AlFeMn$_{6}$O$_{2}$ (space group Fm$\bar{3}$m)
functional: PBEsol+SOC
remark: another spin order may be lower
total spin moment: 20.86 μB per formula unit

MgMnPd$_{2}$ (space group R$\bar{3}$m)
functional: r²SCAN
magnetic moment per formula unit: 0.00 μB

MnRuTe$_{4}$ (space group P2/m)
functional: N12
remark: other calculations of this phase find no net moment
magnetic moment: 2.84 μB/formula unit

NbO$_{4}$Ti (space group I$\bar{4}$m2)
functional: r²SCAN
net magnetic moment: 0.76 μB per formula unit

BaS$_{2}$Tl$_{2}$ (space group R$\bar{3}$m)
functional: r²SCAN
magnetic moment: 0.00 μB/formula unit

Br$_{8}$H$_{2}$KRe (space group P$\bar{1}$)
functional: r2SCAN+rVV10
total magnetic moment: 2.00 μB per formula unit

Al$_{3}$C (space group R$\bar{3}$m)
functional: r²SCAN
magnetic moment: 0.00 μB/formula unit

BiNi$_{2}$PbY$_{2}$ (space group P$\bar{4}$m2)
functional: r²SCAN
net magnetic moment: 0.00 μB per formula unit